compound & space group & method & result \\
\hline
K2NaGaH6 & Fm-3m & r²SCAN+D3(BJ) & cell volume V 507.8 Å³; number of atoms in the cell 40 \\
KUCuSe₃ & No. 63 & GGA-PBEsol & cell volume V (Z = 4) 609.4 Å³; volume per atom 25.39 Å³ \\
cubic Li₃Sb & - & GGA-PBE & cell volume V (Z = 4) 281.1 Å³; volume per atom 17.57 Å³ \\
MgSn₂P₂ & No. 166 & GGA-PBEsol & cell volume V (hexagonal axes, 15 atoms) 327.4 Å³; volume per atom 21.83 Å³ \\
ZnS & No. 194 & GGA-PBEsol & cell volume V 273.0 Å³; number of formula units Z 6 \\
calcite-type InBO₃ & No. 167 & revTPSS & cell volume V (hexagonal axes, Z = 6) 321.5 Å³ \\
In4P3As & R3m & r²SCAN & cell volume V (hexagonal axes, 24 atoms) 634.1 Å³ \\
In₄Br₃Cl & No. 8 & GGA-PBEsol & cell volume V 474.9 Å³; number of formula units Z 2; volume per atom 29.68 Å³ \\
Li₂NbBiO₆ & No. 146 & SevenNet-l3i5 (machine-learned potential) & cell volume V (hexagonal axes) 371.8 Å³; number of formula units Z 3 \\
Li₂SiF₆ & No. 162 & SevenNet-0+D3(BJ) (machine-learned potential) & cell volume V 81.61 Å³; number of formula units Z 1; volume per atom 9.068 Å³ \\
ScZr₅Cu₂Ga₂Si₇S₂ & No. 59 & LDA & cell volume V (38 atoms) 604.6 Å³; volume per atom 15.91 Å³ \\
ScZrTi₂As₂ & No. 107 & r²SCAN & cell volume V 212.8 Å³; number of atoms in the cell 12; volume per atom 17.73 Å³ \\
BaSrLaTaO₆ & No. 8 & optB88-vdW & cell volume V (Z = 2) 318.2 Å³ \\
Ta₂Nb₂AsN₃ & No. 25 & GGA-PBEsol & cell volume V 97.53 Å³; number of atoms in the cell 8 \\
Hf3ZrO8 & P-4m2 & r²SCAN+SOC & cell volume V 133.7 Å³; number of formula units Z 1 \\
MnPtPdNi & No. 47 & LDA & cell volume V 51.21 Å³; number of atoms in the cell 4; volume per atom 12.80 Å³ \\
chalcopyrite CuBS₂ & - & HSE & cell volume V 226.7 Å³; number of atoms in the cell 16; volume per atom 14.17 Å³ \\
CoAuC₂Se₂ & No. 7 & GGA-PBE & cell volume V 165.2 Å³; number of formula units Z 2 \\
WMoS₄ & No. 51 & rev-vdW-DF2 & cell volume V 214.9 Å³; number of formula units Z 2 \\
ScGaN₂ & No. 156 & GGA-PBE & cell volume V 52.91 Å³; number of formula units Z 1 \\
Sc2Hg3In3 & Pmmm & r²SCAN & cell volume V (8 atoms) 175.1 Å³ \\
monoclinic GaInO₃ & - & SevenNet-0+D3(BJ) (machine-learned potential) & cell volume V (Z = 4) 252.0 Å³ \\
Na₃TaSe₄ & No. 217 & r²SCAN & cell volume V (16 atoms) 416.6 Å³ \\
PdNiGeSi & No. 11 & GGA-PBE & cell volume V 115.7 Å³; number of atoms in the cell 8 \\